First-principles data

NiCr2Se4 in No. 12, evaluated at temperature T = 300 K; r2SCAN; lattice thermal conductivity (a) 3.2 W/(m K); lattice thermal conductivity (b) 5.6 W/(m K); lattice thermal conductivity (c) 4.5 W/(m K)
BaSrNiGe in No. 160; r²SCAN+rVV10; states at the Fermi level per eV per atom of its element (Ba 5d) 0.63; states at the Fermi level per eV per atom of its element (Sr 4d) 0.53; states at the Fermi level per eV per atom of its element (Ni 3d) 0.70; states at the Fermi level per eV per atom of its element (Ge 4s) 0.028; states at the Fermi level per eV per atom of its element (Ge 4p) 0.68
BaCaLaBiO6 in No. 2; r²SCAN + spin-orbit coupling; r2SCAN gap with the coupling 2.49 eV
PbInSe2Br in No. 11; r²SCAN+rVV10; nearest neighbours (In–Se) 2.56 Å; nearest neighbours (In–Br) 2.57 Å; nearest neighbours (Pb–Se) 2.89 Å
Y4ZnGa3 in Imm2; r2SCAN; bulk modulus 70 GPa
Y2MgSb4 in P-4m2; r²SCAN+rVV10; states at the Fermi level per eV per atom of its element (Y 4d) 0.21; states at the Fermi level per eV per atom of its element (Sb 5s) 0.016; states at the Fermi level per eV per atom of its element (Sb 5p) 0.31
BeGeN2 in No. 33, (100) surface, outermost layer BeGeN2, subsurface BeGeN2; r2SCAN; outer atoms move out from slab middle (N) -0.06 Å; outer atoms move out from slab middle (Be) -0.28 Å; outer atoms move out from slab middle (Ge) -0.21 Å
Sc2AsTe in No. 194, -3% (0001) biaxial strain; TM; density of states within about 0.2 eV of the Fermi level 0.500 states/eV per atom; energy relative to the unstrained cell 17.56 meV/atom; mean in-plane stress, positive in tension -4.363 GPa
Cs2ZnCl2F3 in No. 65; SevenNet-l3i5 (machine-learned potential); elastic Debye temperature 178.2 K
BaTaNO2 in No. 99; r2SCAN; volume 14 Å³/atom
NiIr4ZnGa2 in No. 123; r²SCAN + spin-orbit coupling; spin magnetisation 0.22 T
K2CaZn2Te4 in No. 12; LDA; formation energy -0.9 eV/atom
HfTa6Mo2 in No. 12, (100) surface, 9.8 Å thick layer; PBEsol; density of states within about 0.2 eV of the Fermi level 1.093 states/eV per atom
C12H12Cl4CuN2 in No. 2; r²SCAN+rVV10; bulk over shear modulus 3.11; longitudinal sound speed 3.99 km/s; transverse sound speed 1.90 km/s; mean sound speed 2.13 km/s; Debye temperature 284 K; minimum lattice thermal conductivity 0.87 W/(m K)
SrSb2O6 in No. 193, evaluated at temperature T = 300 K; r2SCAN; median speed (heat carriers along the best direction) 2.3 km/s; median lifetime (heat carriers along the best direction) 17 ps
PtGe11O24 in No. 5; r²SCANh; magnetic moment 0.0 μB/atom